First-principles data

With r2SCAN+rVV10, we obtain for Rb2PoBr6 (space group P42/m) a magnetic moment per formula unit of 0.00 μB.
With r2SCAN, we obtain for cubic La32AsN31 (space group Pm-3m, cubic) a total magnetic moment of 0.00 μB/formula unit.